Calculated properties

V2CSb in R-3m / r2SCAN / electric field gradient Vzz at Sb -25.2 ×10²¹ V/m² / EFG asymmetry parameter η at the Sb site 0.00 / abs(CQ) for Sb 330 MHz / highest NQR transition frequency for Sb 99.1 MHz
VFe14Al in Cmmm / r2SCAN / vanadium 3d occupation number per atom 3.9 / occupied V 3d band center relative to the Fermi level -2.58 eV / iron 3d occupation number per atom 6.8 / occupied Fe 3d band center relative to the Fermi level -2.45 eV / aluminum 3p occupation number per atom 2.8 / occupied Al 3p band center relative to the Fermi level -3.77 eV
TiMo2Al2(100) slab in P4/mbm, 6.7 Å thick film / PBEsol / WF 4.32 eV
Ta2Nb2Rh in I4/mmm / r2SCAN / bandwidth of hyperbolic dispersion 0.00 eV / absorptive part ε2 of the interband dielectric function averaged from 800 to 2500 nm 73